First-principles data

At the vdW-DF-cx level, barium nickel tungstate (Ba2NiWO6) in No. 225 shows a conventional cell volume (40 atoms) of 516.8 Å³ and a volume per atom of 12.92 Å³.

At the r2SCAN+rVV10 level, C4H5N in No. 62 shows a volume of the conventional unit cell (40 atoms) of 355.2 Å³.